Simulation summary

Q: What does DFT-r2SCAN give for B3PAsSb in Cm (-0.8% uniaxial strain along [100])?
A: The longest Sb–neighbour distance in the first coordination sphere is 2.268 angstrom and the avg. transverse strain ε_T is 0.088 %.